DFT results

- C$_{13}$H$_{20}$Br$_2$N$_4$Ni (P-1): r2SCAN+rVV10 magnetic moment 2.0 μB/formula unit
- CsIr$_2$Si$_2$ (I4/mmm): r²SCAN total spin moment per formula unit 0.00 μB
- CsKI$_2$ (P4/mmm): r2SCAN+rVV10 magnetic moment per formula unit 0.00 μB
- Cs$_2$TaNF$_4$ (P4mm): r2SCAN+rVV10 magnetic moment per formula unit 0.00 μB
- YHf$_2$Ru$_3$ (P-3m1): r²SCAN total magnetic moment per formula unit 0.00 Bohr magnetons
- MnHgCl$_2$ (C2/m): r²SCAN net moment per formula unit 0.00 μB
- Sc$_3$Fe (Immm): r²SCAN magnetic moment 0.00 μB per formula unit
- CdFe$_3$O$_4$ (R-3m): HSE total spin moment per formula unit 0.00 μB
- Sr$_2$Li$_2$CoO$_2$Se$_2$ (I4/mmm): GGA-PBEsol (remark: another spin order may be lower) net magnetic moment 2.22 μB/formula unit
- Sc2Ag3Ge3 (Amm2): r²SCAN total magnetic moment 0.00 μB/formula unit
- Co2PdFe4 (I4mm): r²SCAN (remark: another spin order may be lower) total magnetic moment 15.00 μB per formula unit
- HfVSe$_4$ (Pc): DFT-LDA (remark: another spin order may be lower) magnetic moment 1.0 μB per formula unit
- Ni$_{15}$O$_{16}$ (R-3m): r2SCAN+U total spin moment 0.00 μB/formula unit
- HoBi$_7$Zn$_{16}$V$_8$O$_{48}$ (P1): r²SCAN (remark: 4f moments left out) total magnetic moment per formula unit 0.00 Bohr magnetons
- Nd2Er3Te6 (C2/m): r2SCAN+rVV10 (remark: 4f moments left out) net magnetic moment 0.00 μB/formula unit
- Cs$_2$MnTeO$_6$ (Imm2): r2SCAN+U magnetic moment 0.00 μB per formula unit